F1 Na1 O4 P1 Y1 [C2/m], Na vacancy; r2SCAN with HSE06 band edges (remark: further charges may be stable); number of unpaired electrons in the 0 charge state 1; number of unpaired electrons in the -1 charge state 0.00
Cs2 Hg2 Pb1 Te4 [C2/m]; r2SCAN+rVV10; calculated VBM–CBM gap 0.69 eV
Ge3 Ni5 Y1 [Pnma]; DFT (r2SCAN); Drude plasma energy ħΩ_p 2.68 eV; rms band velocity at the Fermi level 2.95 ×10⁵ m/s; interconnect figure of merit ρλ 21.5 ×10⁻¹⁶ Ω m²; min. plasma freq. 1.90 eV; max. plasma freq. 3.62 eV; product of resistivity and electron mean free path along the most favourable axis 12.3 ×10⁻¹⁶ Ω m²
Hf4GeC2As [P-6m2]; DFT (r2SCAN); density of states at the Fermi level with spin-orbit coupling 0.30 per eV per atom
Ag1 Br4 K2 Rb1 [Cmcm]; hybrid DFT (HSE06); calculated VBM–CBM gap 4.22 eV
HfSiO4 [I41/amd], N on O's site next to a vacancy of O; hybrid DFT (HSE06) (remark: the host may rearrange around N_O–v_O(+7); N_O–v_O(+7) may not be converged; N_O(+5) may not be converged; the host may rearrange around N_O(+5)); binding energy (positive means attraction) for EF at the VBM -2.10 eV
(110) Se4 Sn3 Sr1 surface [Cmmm]; DFT (r2SCAN); surface energy per unit area 0.18 J m⁻²
tetragonal Mo₂N(001) on a cubic RuSe₂(100) substrate; r2SCAN+rVV10 (remark: this method failed a lab check: work of separation); work of interfacial separation 1.95 J m⁻²
Cr1 Mo2 V1 [P4/nmm]; DFT (r2SCAN); magnetic moment 0.00 μB/atom
α-Ta(110) on a tetragonal WSi₂(001) substrate, fit 2; r2SCAN+rVV10; work of interfacial separation 4.69 J m⁻²; shortest interatomic distance across the interface 2.40 Å; contact potential 0.348 eV
C2 Hf3 N3 Zr2 [C2/m]; hybrid DFT (HSE06); DOS near EF (about ±0.4 eV) 0.186 states/eV per atom
Hf1 N2 Zn1 [I4₁/amd]; r2SCAN + SOC; intrinsic electrical conductivity divided by the relaxation time at 900 K 0.0012 ×10¹⁸ per Ω m s
Sr2PdPt3Sb4 [P-4m2]; DFT (r2SCAN); number of 5p electrons per antimony atom in filled states 3.6; EF-referenced center of mass of the occupied Sb 5p partial DOS -3.72 eV
Ni1 S6 Ta2 [C2/m]; hybrid DFT (HSE06); calculated minimum vertical gap between the valence and conduction bands 0.77 eV; calculated Eg^SOC 0.24 eV; calculated minimum direct band gap with spin-orbit coupling 0.78 eV
Ca1 F12 Mn3 Rb4 [Im3̄m]; r2SCAN+U; ηQ(Mn) 0.00; magnitude of e²qQ/h at the Mn site 14.9 MHz; highest ν_NQR(Mn) 4.47 MHz
Cl2 Ni3 O10 Se4 [C2/m]; r2SCAN+U and HSE06; band center of the strongest IR absorption 583 1/cm; band strength A of the most intense IR absorption 3046 km/mol; sum of infrared (IR) band intensities 9460 km/mol; highest longitudinal-optic (LO) polar mode frequency 910 1/cm
F1 O4 Rb3 Te1 [P4̄3m]; DFT (r2SCAN); formation energy -1.80 eV atom⁻¹
In2BrCl [Amm2]; hybrid DFT (HSE06); calculated VBM–CBM gap 1.28 eV
Pt1 Sr1 Zn1 [Pnma]; DFT (r2SCAN); 44 component of the elastic stiffness tensor in Voigt notation 44.0 GPa; 55 component of the elastic stiffness tensor in Voigt notation 32.8 GPa; 66 component of the elastic stiffness tensor in Voigt notation 29.4 GPa
Ba2 Co1 O3 [Immm]; r2SCAN+rVV10; mass per unit volume 6.17 g cm⁻³; formation energy ΔEcp relative to the most competing phases 31 meV per atom; cohesion energy 5.30 eV atom⁻¹
As1 Pd5 Tl1 [P4/mmm]; PET-OMat-S (machine-learned potential); min. optical phonon freq. at Γ (imag. as negative) 77.15 1/cm
Nb2Cr3Ir [P63/mmc]; DFT (r2SCAN); number of 4d electrons per niobium atom in filled states 4.2; EF-referenced center of mass of the occupied Nb 4d partial DOS -2.30 eV; number of 3d electrons per chromium atom in filled states 5.1; EF-referenced center of mass of the occupied Cr 3d partial DOS -2.17 eV; number of 5d electrons per iridium atom in filled states 7.8; EF-referenced center of mass of the occupied Ir 5d partial DOS -3.84 eV
Cr1 Cu4 Se4 [I4̄2m]; r2SCAN + SOC; magnetic anisotropy constant K -0.065 MJ/m³; MCA energy -0.071 meV per magnetic atom; spin magnetization μ₀M 0.13 T
Dy1 K3 O7 Si2 [P6₃/mcm]; DFT (r2SCAN); 1D u_rms(K) at 0 K 0.061 Å; 1D u_rms(Dy) at 0 K 0.030 Å; 1D u_rms(Si) at 0 K 0.041 Å; 1D u_rms(O) at 0 K 0.063 Å